Calculations on Rb7NaSi8 in Pa-3, No. 205 with HSE06 yield a theoretical bandgap of 2.31 eV.

With PBEsol, we obtain for SrCu2Se2 in C2/c, No. 15 (remark: doubtful) an ε_s of 13.9.

With r²SCAN+U, we obtain for ZnFeO(AsO4) in P212121, No. 19 a d_NN(As–O) of 1.67 Å, a d_NN(Fe–O) of 1.88 Å and a d_NN(Zn–O) of 1.88 Å.

Calculations on TlGaBr3 in P21/c, No. 14 with r²SCAN+rVV10 yield an EFG V_zz (Tl) of -5.71 ×10²¹ V/m², an EFG asymmetry parameter η at the Tl site of 0.94, an EFG V_zz (Ga) of -9.11 ×10²¹ V/m², an EFG asymmetry parameter η at the Ga site of 0.24, a magnitude of C_Q(Ga) of 37.7 MHz and a highest pure quadrupole resonance frequency of gallium of 19.0 MHz.

Calculations on PaRuGa2 in P21/m, No. 11 with r2SCAN yield a Bader partial charge averaged over Pa sites of 1.44 e, a Bader partial charge averaged over Ru sites of -1.01 e and a Bader partial charge averaged over Ga sites of -0.21 e.

With r²SCAN+rVV10 with HSE06 band edges, we obtain for tetragonal ZnSnP2(110)/tetragonal CdSnP2(110) (remark: not checked against measurements) a VBO (ZnSnP2 relative to CdSnP2) of 0.01 eV and a CBO (ZnSnP2 relative to CdSnP2) of 0.53 eV.

Calculations on Mn3FePt4 in P4/mmm, No. 123 with PBEsol (remark: not the ground state) yield a volumetric mass density of 14.74 g/cm³, a mean NN distance of 2.666 Å, a cell parameter a of 2.807 Å, a cell length c of 14.32 Å and an average first-shell bond length around the Pt site of 2.777 Å.

Calculations on the Ir(111)/tetragonal zirconia-type HfO2(101) interface with r²SCAN+rVV10 yield a separation between the metal and substrate slabs of 2.06 Å.

With r²SCAN+rVV10, we obtain for Cs6CdS4 in P63mc, No. 186 an E(VB) − E(VB−1) of 0.00 eV.

With r2SCAN, we obtain for NaIrCdH6 in F-43m, No. 216 a hull distance of 0.0 meV atom⁻¹, a crystal binding energy relative to isolated atoms of 2.85 eV/atom, a volumetric mass density of 6.61 g/cm³ and a ΔE_f with SOC of -0.265 eV/atom.

Calculations on Au3Ag2In in P-6m2 with r2SCAN yield a mean density of states in a window of roughly ±0.2 eV centred on E_F of 0.265 states/eV per atom.

With r2SCAN, we obtain for Lu3PBi2 in P-3m1, No. 164 (-2.25% biaxial strain in the (0001) plane, other dimensions held) a mean NN distance of 2.898 Å, a min. P–1NN distance of 2.784 Å and a longest P bond length in the first coordination shell of 2.784 Å.

With r²SCAN+rVV10, we obtain for C22H28I2N4Ni in P-1, No. 2 an electron effective mass m_e* at 20° to [110] of 22 m0.

Calculations on Sr4Cu3Mn2O4S4 in Ibam, No. 72 with r2SCAN yield a formation energy per atom of -1.90 eV/atom.

With r2SCAN, we obtain for Eu3InO6 in Cmc21, No. 36 a spontaneous magnetization of 1.43 T.

Calculations on SnGe7Te8 in R3m with r²SCAN+rVV10 shifted to the HSE06 gap yield a theoretical absorption onset relative to the band gap of 0.25 eV, an absorption threshold for vertical transitions at α = 10 μm⁻¹ of 1.13 eV, a direct-transition absorption coefficient α(589 nm) of 100 per μm and an ideal PCE at 0.5 μm absorber thickness (direct transitions only) of 15.0 %.